Computed values

| compound | space group | theory | result |
|---|---|---|---|
| TiZr2N3 | P2_1/m | SevenNet-0 (machine-learned potential) | unit-cell volume (12 atoms) 137.6 Å³ |
| AlPO4 | P31 | r²SCAN | cell volume 278.6 Å³; number of formula units Z 3; volume per atom 15.48 Å³ |
| L12 Pt3Sc | Pm-3m | PBEsol | unit-cell volume (4 atoms) 61.52 Å³; volume per atom 15.38 Å³ |
| Zr3Ta3Si2Ge | P-62m | HSE06 | cell volume (Z = 1) 162.3 Å³ |
| ScZrOs2 | Fm-3m | r²SCAN | unit cell volume 270.9 Å³; number of atoms in the cell 16 |
| Cu2GeSiHI3 | P3m1 | HSE06+D3 | volume of the unit cell 193.5 Å³; number of formula units Z 1; volume per atom 24.19 Å³ |
| Ga5InP3As3 | P3m1 | TPSSh | volume of the conventional unit cell (Z = 1) 270.4 Å³; volume per atom 22.54 Å³ |
| Sn3Al2Cd3As8 | I-43m | r2SCAN+rVV10 | unit cell volume (Z = 4) 1709 Å³; volume per atom 26.71 Å³ |
| Se2IBr | C2/c | r2SCAN+rVV10 | unit cell volume 579.0 Å³; number of formula units Z 4; volume per atom 36.19 Å³ |
| cubic PTO | - | PBEsol | unit cell volume (Z = 1) 60.39 Å³; volume per atom 12.08 Å³ |
| CaC2N2S2 | C2/c | PBEsol | cell volume V (28 atoms) 467.8 Å³; volume per atom 16.71 Å³ |
| AlGa2As3 | Cc | GFN1-xTB (tight binding) | volume of the conventional unit cell 556.4 Å³; number of formula units Z 4; volume per atom 23.18 Å³ |